| Formula | Space group | Case | Method | Remark | Result | observed |
|---|---|---|---|---|---|---|
| LuCoIrGe2 | I-4m2 | on the lattice of LaCoIrGe2 | PBEsol | - | lowest zone-center optical phonon frequency (negative if imaginary) 65.92 cm^-1 | - |
| Cu₇MgSb₈F₄₈ | Fm-3m, no. 225 | - | r2SCAN | - | bulk modulus K 67 GPa | - |
| hexagonal WS₂(0001)/cubic GaP(110) junction | - | - | r2SCAN+rVV10 | - | ideal work of separation 0.26 J/m2; shortest interatomic distance across the interface 3.40 Å; interface dipole (ID) 0.00 eV | - |
| amorphous 47BaO–20.5Al₂O₃–32.5SiO₂ (mol%) | - | - | r2SCAN+rVV10 | a learned potential made the glass | mass density (ρ) 4.035 g/cc; tensile modulus 63.805 GPa; average cation coordination number 5.419; average bond length 2.303 Å; formation energy -3.229 eV/atom | - |
| cobalt triphosphide | Im-3, no. 204 | - | r2SCAN | - | enthalpy of formation -0.51 eV/atom | formation enthalpy -0.705 eV/atom (298 K) |
| lanthanum rhodium telluride (LaRhTe) | P3m1, no. 156 | - | r2SCAN | - | resistivity × MFP, worst axis 55.7 ×10⁻¹⁶ Ω m² | - |
| Al₂SeS₂ | I4₁md, no. 109 | - | r2SCAN+rVV10 | - | density of states effective mass for electrons 0.39 m_e; electron effective density of states (Nc) at 300 K 6e+18 per cm³; splitting between the lowest and second-lowest conduction bands 0.80 eV; effective mass of holes 2.8 m_e; m*_DOS,h 7.7 m_e; valence-band effective DOS at 300 K 5.3e+20 per cm³ | - |
| MgIn4Sn5 | P4/mmm | - | r2SCAN | - | N(EF) 0.48 per eV per atom | - |
| Ca6S5 | C2/m | at 600 K | r2SCAN+rVV10 | - | a-axis κph within one 100 nm crystallite 4.1 W/mK; lattice contribution to the thermal conductivity along b within one grain of size 100 nm 3.8 W/mK; intragrain lattice thermal conductivity along c for a grain size of 100 nm 4.1 W/mK | - |
| intermetallic Ba₃MgZn | Cmcm, no. 63 | - | r2SCAN | - | C_abs/V of a small sphere in water (400–700 nm) 37 μm²/μm³; C_abs/V of a small sphere in water (700–1350 nm) 8.5 μm²/μm³ | - |
| KVO₂(IO₃)₂ | P2₁/c, no. 14 | - | r2SCAN | - | E_above_hull 0.0 meV/atom; energy of cohesion 3.78 eV/atom; calculated density 4.15 g/cc; formation energy E_f calculated with spin–orbit coupling (SOC) -1.208 eV/atom | - |
| Aurivillius-phase calcium bismuth tantalate | Cmc2₁, no. 36 | (110) surface plane | r2SCAN | - | surface energy 1.09 J/m2 | - |
| intermetallic Zr₃Pd₇ | C2/m, no. 12 | - | r2SCAN | - | Im ε_inter at ħω = 0.5 eV 39; Im ε_inter at ħω = 0.75 eV 29; Im ε_inter at ħω = 1 eV 30; Im ε_inter at ħω = 1.25 eV 27; Im ε_inter at ħω = 1.5 eV 21; Im ε_inter at ħω = 2 eV 22 | - |
| orthorhombic DyPdAl | - | - | r2SCAN | - | electric field gradient Vzz at Pd 14.8 ×10²¹ V/m²; Pd quadrupolar asymmetry parameter ηQ 0.36; Pd quadrupolar coupling magnitude 236 MHz; highest nuclear quadrupole resonance frequency of palladium 69.1 MHz; electric field gradient Vzz at Al -1.19 ×10²¹ V/m²; Al quadrupolar asymmetry parameter ηQ 0.62 | - |
| C2/m Sb2AsS2(20-1) on F-43m SiGe(110) | - | - | r2SCAN+rVV10 with HSE06 band edges | - | valence-band edge of Sb₂AsS₂ above that of SiGe 0.41 eV; conduction-band edge of Sb₂AsS₂ above that of SiGe 0.01 eV | - |
| Rb₃AuSeS | R3c, no. 161 | - | r2SCAN | - | calculated density 4.166 g/cc; mean nearest-neighbor separation 2.869 Å; unit-cell edge length a 9.209 Å; lattice parameter c 18.38 Å; average Rb-site bond length (6 nearest neighbors) 3.503 Å | - |
| barium yttrium bromide (BaYBr₄) | C2/c, no. 15 | - | r2SCAN+rVV10 | - | ħω_p (intraband, unscreened) 1.73 eV; lowest bare plasma energy over all polarisations 0.18 eV; lowest plasmon energy 1.92 eV; above-plasmon transparency window width 3.67 eV; opaque-surface solar absorptance α_sol 77 %; luminous transmittance T_lum for a 10 nm thin film 93 % | - |
| RbKTl₂Br₂Cl₂ | P2/m, no. 10 | - | r2SCAN | - | maximum zone-centre phonon frequency ω_max of the modelled cell 131.4 cm^-1; formation energy referenced to the P2/m phases of RbKTl₂Cl₄ and RbKTl₂Br₄ 11.35 meV/atom | - |
| AuBiOTe | Cmme | - | LDA | - | DOS within ~0.2 eV of EF 0.033 states/eV per atom | - |
| magnesium yttrium oxide (Mg₂Y₂O₅) | P6₃/mmc, no. 194 | on the lattice of Mg2Sc2O5 | PBEsol | - | modulus of rigidity (Hill average) 37.96 GPa; modulus of elasticity (Hill average) 107.6 GPa; C11 323.3 GPa; C12 281.5 GPa; C13 124.5 GPa | - |
| KCdAsCl₆ | P312, no. 149 | - | r2SCAN+rVV10 | - | electron effective mass 1.50 m_e | - |
| barium palladium scandium selenide (BaPdScSe₃) | P2₁/m, no. 11 | - | r2SCAN+rVV10 | - | plasma energy ħω_p 1.69 eV; root-mean-square Fermi velocity 2.51 ×10⁵ m/s; resistivity–mean free path product (ρλ) 46.3 ×10⁻¹⁶ Ω m²; minimum unscreened plasma frequency 0.90 eV; largest intraband plasma frequency 2.54 eV; resistivity scaling figure of merit ρλ for the best axis 22.2 ×10⁻¹⁶ Ω m² | - |
| GaSb0.125P0.875/AlP0.75As0.25 heterojunction grown on AlP0.75As0.25(110) | - | - | HSE06 with spin–orbit coupling | - | conduction-band edge of AlP0.75As0.25 above that of GaSb0.125P0.875 -0.498 eV; valence-band edge of GaSb0.125P0.875 above that of AlP0.75As0.25 0.804 eV; calculated band gap Eg of GaSb0.125P0.875 1.811 eV; calculated band gap Eg of AlP0.75As0.25 2.117 eV | - |
| iron copper antimonide (FeCuSb) | P4/nmm, no. 129 | neutral missing copper atom (v_{Cu}), Cu-rich | r2SCAN | - | unrelaxed defect formation energy 0.35 eV; ΔM_tot 0.0 μ_B | - |
| ordered CoS₀.₅Se₀.₅ | I-42d, no. 122 | - | vdW-DF2 | - | cell volume per atom 18.3 Å³/atom | - |
| hexagonal Mg(0001)/orthorhombic BaAu₂P₄(001) junction, fit 3 | - | - | r2SCAN+rVV10 | - | shortest interatomic distance across the interface 2.58 Å | - |
| Fe(H₂PO₄)₂·2H₂O | P2₁/c, no. 14 | - | r2SCAN+U+rVV10 | - | electric field gradient Vzz at Fe 19.4 ×10²¹ V/m²; Fe quadrupolar asymmetry parameter ηQ 0.14; electric field gradient Vzz at P 3.19 ×10²¹ V/m²; P quadrupolar asymmetry parameter ηQ 0.93 | - |
| monoclinic Ba₂CoSi₂O₇ | - | at 300 K | r2SCAN+U | - | phonon thermal conductivity 2.8 W/mK; isotopically pure lattice thermal conductivity 2.8 W/mK; lattice thermal conductivity including grain-boundary scattering (100 nm grains) 2.1 W/mK; thermal diffusivity due to phonons 1.4 mm²/s; constant-volume volumetric heat capacity ρc_v 2.00 MJ/(m³ K); specific-heat-weighted anharmonic phonon linewidth in percent of frequency 2.7 | - |
| CuIn₂AsS₂ | I-4m2, no. 119 | - | r2SCAN+rVV10 | - | net magnetization 0.00 Bohr magnetons per atom | - |
| Ba₂ErSbO₆ | Fm-3m, no. 225 | at 300 K | r2SCAN | - | ω at 50% κph accumulation 84 cm^-1; ω at 90% κph accumulation 186 cm^-1 | - |
| sodium silver thorium selenide (Na₂Ag₂ThSe₄) | C2/m, no. 12 | - | HSE06 | - | calculated Eg (direct) 1.85 eV; calculated band gap with SOC 1.83 eV; calculated minimum direct band gap with spin-orbit coupling 1.83 eV | - |
| hexagonal gadolinia | P-3m1, no. 164 | - | r2SCAN | - | calculated density 8.49 g/cc | Gd2O3 (cubic, Ia-3): density 7.41 g/cm³ |